First-principles data

compound  symmetry  system  functional  remark  result
BaGa2As2O7  R32  -  r2SCAN  -  average second-order on-site IFC of Ba atoms 75 N/m; average second-order on-site IFC of Ga atoms 393 N/m; average second-order on-site IFC of As atoms 415 N/m; average second-order on-site IFC of O atoms 244 N/m
GaAl2As3  P3m1  +1% biaxial strain in the (10-10) plane  GFN1-xTB (tight binding)  -  atomic volume 22.7 Å³ per atom
PuBr3-type neodymium bromide  -  positive charge carriers (holes)  r²SCAN with spin–orbit coupling  -  absolute Seebeck coefficient S(T = 300 K) at doping level N = 1e+18 cm⁻³ 512 μV/K; absolute Seebeck coefficient S(T = 300 K) at doping level N = 1e+19 cm⁻³ 316 μV/K; absolute Seebeck coefficient S(T = 300 K) at doping level N = 1e+20 cm⁻³ 141 μV/K; absolute Seebeck coefficient S(T = 300 K) at doping level N = 1e+21 cm⁻³ 42 μV/K
CuHg6  R-3m  -  PET-MAD-S 1.6 (machine-learned potential)  without LO-TO splitting  maximum zone-center phonon frequency (no LO-TO splitting) 121 cm^-1
film of Co2Si(101) on CaMg2Bi2(10-11)  -  -  r²SCAN+rVV10 with HSE06 band edges  this method failed a lab check: a barrier's change between two metals on one substrate  Schottky barrier to the conduction band 0.42 eV
Y6SbTe3S2  C2/m  -  r²SCAN+rVV10  -  S quadrupolar coupling constant C_Q (absolute value) 0.257 MHz; S NQR frequency ν_NQR (highest line) 0.135 MHz
SnPd2Si  P21/m  -  r2SCAN  -  ε_2^inter(0.5 eV) 42; ε_2^inter(0.75 eV) 35; ε_2^inter(1 eV) 29; ε_2^inter(1.25 eV) 25; ε_2^inter(1.5 eV) 22; ε_2^inter(2 eV) 19
PdLa2BaO5  P4/mbm  -  r2SCAN  -  B/G ratio 2.37; longitudinal acoustic velocity 5.21 km s⁻¹; transverse speed of sound 2.71 km s⁻¹; mean sound speed 3.03 km s⁻¹; θ_D 361 K; κ_ph,min 0.95 W/mK
ordoñezite (zinc antimonate)  -  -  r2SCAN  -  cohesive energy 4.23 eV atom⁻¹
Te2SO4F6  P212121  -  r2SCAN  -  maximum e_33 over all directions 0.16 C/m²; highest longitudinal piezoelectric charge constant d 10.5 pC/N; maximum shear piezoelectric response d_shear 21.4 pC/N; magnitude of the hydrostatic piezoelectric coefficient d_h 0.0 pC/N; maximum g_33 over all directions 141 mV m/N; largest electromechanical coupling k_t² 1.6 %
Ru2NbHf  Fm-3m  -  r2SCAN  -  colour parameter L* 78; CIE 1976 a* coordinate 0.00; b* -1; chroma C* 1
Zr2Ag3  P4/nmm  -1% biaxial strain in the (100) plane  mBEEF  -  mean density of states in a window of roughly ±0.2 eV centred on E_F 0.578 states/eV per atom
ZrAlGa2  P4/mmm  on the lattice of ZrZnGa2  BEEF-vdW  -  mean density of states in a window of roughly ±0.2 eV centred on E_F 0.456 states/eV per atom; mean Fermi velocity ⟨v_F⟩ 7.022 10⁵ m/s
CdSiN2  I-42d  (001) in-plane biaxial strain of -2.4%  PET-MAD-S 1.6+D3(BJ) (machine-learned potential)  -  lowest ω_opt(Γ) (< 0 if imaginary) 121.1 cm^-1
YBaTe2F  P4/mmm  for T = 300 K  r²SCAN+rVV10  -  phonon frequency below which 50% of the heat is carried 101 cm^-1; phonon frequency below which 90% of the heat is carried 169 cm^-1
HfV on amorphous ZrO2  -  -  r2SCAN  a learned potential made the glass  metal work function after separation from the dielectric 3.635 eV; unrelaxed W_sep 4.355 J/m²
KSnSO4F  P-1  -  r2SCAN  -  electron effective mass m_e* at 24° to [110] 0.97 mₑ; electron effective mass at 18° from the b axis 1.2 mₑ; effective electron mass at 9° to the ab-plane normal 1.8 mₑ
CaSb2O4  P42/mbc  -  r2SCAN  -  B_0 40 GPa
Ba2SrInO  P4/mmm  -  r²SCAN+rVV10  -  Ba 5d contribution to N(E_F) in states per eV per Ba atom 0.33; Sr 4d contribution to N(E_F) in states per eV per Sr atom 0.25; In 5s contribution to N(E_F) in states per eV per In atom 0.010; In 5p contribution to N(E_F) in states per eV per In atom 0.77; O 2p contribution to N(E_F) in states per eV per O atom 0.003
ZnPdSr2N  P21/m  -  r2SCAN  -  B_0 50 GPa
IrYbBa2O6  Fm-3m  -  r2SCAN  -  minimum iridium–oxygen bond distance d_min 1.96 Å; minimum ytterbium–oxygen bond distance d_min 2.19 Å; minimum barium–oxygen bond distance d_min 2.94 Å
Pt2Eu2O7 pyrochlore  -  -  r2SCAN  -  C11 299 GPa; C12 143 GPa; C44 97.5 GPa
Cu5ZnGa2  I4/mmm  -  r2SCAN  -  shear modulus 34.5 GPa; Young's modulus of elasticity 95.7 GPa; Poisson's ratio 0.39; ρ 8.71 g/cc; modulus of hydrostatic compression 139 GPa; A^U 17
Hg2CdMgS4  Pmm2  constrained to the MgCdHg2Se4 lattice  PBEsol  -  Θ_D (elastic) 211.8 K